Computed values

Sb3SeS3 [P-1, triclinic] by r2SCAN with spin–orbit coupling (remark: The undoped crystal's own electrons and holes change the coefficient by 10 μV/K or more up to 10²¹ per cm³ at 300 K, up to 10²¹ at 600 K and up to 10²¹ at 900 K, and the second set's often at heavier doping and lower temperature too. Those values, of which some even have their sign reversed, hang on the overlap, and on giving electrons and holes the same relaxation time. r2SCAN can close a real gap. HSE06 gives these bands no gap) → intrinsic thermopower along the most conductive direction at room temperature -4 μV K⁻¹, intrinsic thermopower along the most conductive direction at 600 K -8 μV K⁻¹, intrinsic thermopower along the most conductive direction at 900 K -11 μV K⁻¹, Seebeck coeff. (intrinsic, 2nd most conductive direction, 300 K) 30 μV K⁻¹, Seebeck coeff. (intrinsic, 2nd most conductive direction, 600 K) 52 μV K⁻¹, Seebeck coeff. (intrinsic, 2nd most conductive direction, 900 K) 64 μV K⁻¹